Calculated properties

TiZr3S4Se4 (P3m1) | HSE06+D3 | unit cell volume 283.1 Å³ | number of formula units Z 1